Calculated properties

According to r2SCAN+rVV10, InI2 (#52) has an In 5s orbital occupancy per atom of 1.5, an occupied In 5s band center relative to the valence band maximum of -3.52 eV, an In 5p orbital occupancy per atom of 1.3, an I 5p orbital occupancy per atom of 5.2 and an occupied I 5p band center relative to the valence band maximum of -1.77 eV.
According to r2SCAN+U+rVV10, CsNaMnCl6 (#149) has a Cs 5p orbital occupancy per atom of 6.0, an occupied Cs 5p band center relative to the valence band maximum of -6.05 eV, a Mn 3d orbital occupancy per atom of 5.0, an occupied Mn 3d band center relative to the valence band maximum of -3.72 eV, a Cl 3p orbital occupancy per atom of 5.5 and an occupied Cl 3p band center relative to the valence band maximum of -1.28 eV.
According to r2SCAN+rVV10, CsCuZnTe2 (Cmme) has a Cs 5p orbital occupancy per atom of 6.0, an occupied Cs 5p band center relative to the valence band maximum of -8.83 eV, a Cu 3d orbital occupancy per atom of 9.9, an occupied Cu 3d band center relative to the valence band maximum of -1.43 eV, a Zn 3d orbital occupancy per atom of 10 and an occupied Zn 3d band center relative to the valence band maximum of -6.80 eV.
According to DFT-r2SCAN, BaPtIn4 (#51) has an In 5p orbital occupancy per atom of 2.1 and an E_F-referenced center of mass of the occupied In 5p partial DOS of -3.25 eV.
At the DFT-r2SCAN level, V2W3Al (#12) shows a V 3d orbital occupancy per atom of 3.9, an E_F-referenced center of mass of the occupied V 3d partial DOS of -1.41 eV, a W 5d orbital occupancy per atom of 5.0, an E_F-referenced center of mass of the occupied W 5d partial DOS of -2.64 eV, an Al 3p orbital occupancy per atom of 2.5 and an E_F-referenced center of mass of the occupied Al 3p partial DOS of -3.19 eV.
According to DFT-r2SCAN, Ba2SrZn (#99) has a Ba 5p orbital occupancy per atom of 6.0, an E_F-referenced center of mass of the occupied Ba 5p partial DOS of -14.59 eV, a Zn 3d orbital occupancy per atom of 10 and an E_F-referenced center of mass of the occupied Zn 3d partial DOS of -7.15 eV.
According to DFT-r2SCAN, Gd2YMg3Rh2Pd (#38) has a Rh 4d orbital occupancy per atom of 8.6, an E_F-referenced center of mass of the occupied Rh 4d partial DOS of -2.34 eV, a Pd 4d orbital occupancy per atom of 9.6 and an E_F-referenced center of mass of the occupied Pd 4d partial DOS of -3.56 eV.
According to DFT-r2SCAN, Zr3Cu2Zn (#65) has a Zr 4d orbital occupancy per atom of 3.3, an E_F-referenced center of mass of the occupied Zr 4d partial DOS of -1.90 eV, a Cu 3d orbital occupancy per atom of 9.6, an E_F-referenced center of mass of the occupied Cu 3d partial DOS of -3.35 eV, a Zn 3d orbital occupancy per atom of 9.9 and an E_F-referenced center of mass of the occupied Zn 3d partial DOS of -7.31 eV.